Simulation summary

formula  symmetry  functional  result
RbAm(NH2)3  C2/c  r²SCAN  resistivity times mean free path along worst axis 232 ×10⁻¹⁶ Ω m²
Sr2Cu4AlGe3  P-4m2  r²SCAN  resistivity times mean free path along worst axis 17.9 ×10⁻¹⁶ Ω m²
SrZn2Ge2  I4/mmm  r²SCAN  resistivity times mean free path along worst axis 23.0 ×10⁻¹⁶ Ω m²
Ta7B4C4  Immm  r²SCAN  resistivity times mean free path along worst axis 62.6 ×10⁻¹⁶ Ω m²
CuGaRhS4  P4_122  r²SCAN  resistivity times mean free path along worst axis 35.4 ×10⁻¹⁶ Ω m²
Zr3Ir2CuAl3  P-62m  r²SCAN  resistivity times mean free path along worst axis 73.4 ×10⁻¹⁶ Ω m²
MgPt5Bi  P4/mmm  r²SCAN  resistivity times mean free path along worst axis 19.0 ×10⁻¹⁶ Ω m²
ZrSnS2  P6_3/mmc  r²SCAN  resistivity times mean free path along worst axis 60.5 ×10⁻¹⁶ Ω m²; spin polarisation of current 6 %
MgPd2In2  P4/mbm  r²SCAN  resistivity times mean free path along worst axis 22.7 ×10⁻¹⁶ Ω m²
Sc3WC3  Cmcm  r²SCAN  resistivity times mean free path along worst axis 39.3 ×10⁻¹⁶ Ω m²
La6P3Se2S  C2/m  r2SCAN+rVV10  resistivity times mean free path along worst axis 22.6 ×10⁻¹⁶ Ω m²
Sc2CuZn5  Cmcm  r²SCAN  resistivity times mean free path along worst axis 20.3 ×10⁻¹⁶ Ω m²
La4Pd3Au5  Pm  r²SCAN  resistivity times mean free path along worst axis 26.1 ×10⁻¹⁶ Ω m²
ScGe3  Cmcm  r²SCAN  resistivity times mean free path along worst axis 29.1 ×10⁻¹⁶ Ω m²
CuCoS4  P21/c  r²SCAN  resistivity times mean free path along worst axis 29.6 ×10⁻¹⁶ Ω m²; spin polarisation of current 51 %
Sr2Zn2Sn  C2/m  r²SCAN  resistivity times mean free path along worst axis 82.5 ×10⁻¹⁶ Ω m²
Ti2VC2  C2/m  r²SCAN  resistivity times mean free path along worst axis 33.3 ×10⁻¹⁶ Ω m²
Ba2La3NpN6  C2/m  r²SCAN  resistivity times mean free path along worst axis 84.1 ×10⁻¹⁶ Ω m²; spin polarisation of current 18 %
IrPdSn4  P4/mmm  r²SCAN  resistivity times mean free path along worst axis 19.8 ×10⁻¹⁶ Ω m²
HfNbCu2Sn4  P4mm  r²SCAN  resistivity times mean free path along worst axis 70.2 ×10⁻¹⁶ Ω m²
Sr2Cu4Ge3Si  P-4m2  r²SCAN  resistivity times mean free path along worst axis 20.2 ×10⁻¹⁶ Ω m²
YTi4N6  Cmcm  r²SCAN  resistivity times mean free path along worst axis 92.5 ×10⁻¹⁶ Ω m²
Ba3Sr3Ca  P63/m  r²SCAN  resistivity times mean free path along worst axis 328 ×10⁻¹⁶ Ω m²; spin polarisation of current 78 %
LaAgZn3  P63/mmc  r²SCAN  resistivity times mean free path along worst axis 19.0 ×10⁻¹⁶ Ω m²
TiRh  P4/mmm  r²SCAN  resistivity times mean free path along worst axis 8.58 ×10⁻¹⁶ Ω m²
Ca2LaZn4  Immm  r²SCAN  resistivity times mean free path along worst axis 34.2 ×10⁻¹⁶ Ω m²
Ir2CuSn4  R-3m  r²SCAN  resistivity times mean free path along worst axis 28.4 ×10⁻¹⁶ Ω m²
Zr3NiSb7  Pnma  r²SCAN  resistivity times mean free path along worst axis 208 ×10⁻¹⁶ Ω m²
Ti2NbAl3  Cmmm  r²SCAN  resistivity times mean free path along worst axis 12.3 ×10⁻¹⁶ Ω m²
SrCo2AsP  I4mm  r²SCAN  resistivity times mean free path along worst axis 35.2 ×10⁻¹⁶ Ω m²; spin polarisation of current 34 %
Sr2MnRh3Ge4  P-4m2  r²SCAN  resistivity times mean free path along worst axis 41.2 ×10⁻¹⁶ Ω m²; spin polarisation of current -3 %
HfZrCo2H6  Amm2  r²SCAN  resistivity times mean free path along worst axis 45.1 ×10⁻¹⁶ Ω m²